{"formula": "Al3 Ge2 Mn1 Os2", "sg": "P4/mmm, tetragonal", "xc": "Meep, on r²SCAN", "contrast of the reticle's dense line/space pattern [%]": 93.6, "reticle-induced offset in best focus between two pitches [nm]": 6.3}